Computed values

P63/mmc Pm(0001) on a Fm-3m Ir(111) substrate / r2SCAN+rVV10 / work of separation W_sep: 4.49 J m⁻² / minimum interfacial distance: 2.60 Å / Φ(film) − Φ(substrate): -2.33 eV
Pnma GdScO3(001) on P-4m2 InGaP2(100) [zincblende (110)] / r2SCAN+rVV10 / work of separation W_sep: 1.52 J m⁻² / minimum interfacial distance: 1.92 Å / dipole potential step across the interface: -1.45 eV